Calculated properties

formula, symmetry, system, method, remark, result
BaNb2O4, "Pbcm, no. 57", "oxygen monovacancy (V_O), crystallographic site 4d, (x, y, z) = (0.48, 0.65, 0.25)", r²SCAN with HSE06 band edges, -, full width at half maximum of the emission band at 300 K for hole capture at charge -1 0.26 eV
wolframite-type ScTaO4, -, "oxygen monovacancy (V_O), at (x, y, z) = (0.28, 0.39, 0.06), Wyckoff 4g", DFT-HSE06, further charges may be stable, full width at half maximum of the emission band at 300 K for hole capture at charge +1 0.71 eV
hexagonal perovskite Ba3MgSb2O9, -, magnesium monovacancy (V_Mg), r²SCAN with HSE06 band edges, -, luminescence band width at 300 K for capture of an electron by the defect with charge -1 0.70 eV
Mg2B2O5, "P-1, no. 2", "lithium dopant on a magnesium site (Li_Mg), lattice site 2i, frac. coords [0.27, 0.63, 0.9]", r²SCAN with HSE06 band edges, further charges may be stable, luminescence band width at 300 K for capture of an electron by the defect with charge 0 0.89 eV
SrMgB2O5, P21/c, Tb on Sr's site, r²SCAN with HSE06 band edges, -, full width at half maximum of the emission band at 300 K for hole capture at charge -1 1.10 eV
LiAsF6, R-3, Li vacancy, r²SCAN with HSE06 band edges, further charges may be stable, luminescence band width at 300 K for capture of an electron by the defect with charge 0 0.95 eV
cubic Dy2O3, -, ruthenium in an interstitial position (Ru_i), DFT-HSE06, further charges may be stable, full width at half maximum of the emission band at 300 K for hole capture at charge +1 0.76 eV
ScAlO3 perovskite, Pnma, "O vacancy, site 8d at 0.19 0.56 0.69", r²SCAN with HSE06 band edges, -, full width at half maximum of the emission band at 300 K for hole capture at charge +1 0.71 eV
Li4Ca(BO3)2, Pnnm, Li on Ca's site, r²SCAN with HSE06 band edges, further charges may be stable, luminescence band width at 300 K for capture of an electron by the defect with charge 0 0.90 eV
BiGaIr2S6, P21/m, Ga vacancy, r²SCAN with HSE06 band edges, further charges may be stable, full width at half maximum of the emission band at 300 K for hole capture at charge -2 0.24 eV
Sr2TbAlSe5, "Cmc21, no. 36", magnesium dopant on a terbium site (Mg_Tb), r²SCAN+rVV10 with HSE06 band edges, -, luminescence band width at 300 K for capture of an electron by the defect with charge 0 0.41 eV
Sr5Ga6O14, "P21/c, no. 14", "cobalt dopant on a gallium site (Co_Ga), at (0.1, 0.73, 0.74) on a 4e lattice site", r²SCAN with HSE06 band edges, -, luminescence band width at 300 K for capture of an electron by the defect with charge +1 0.67 eV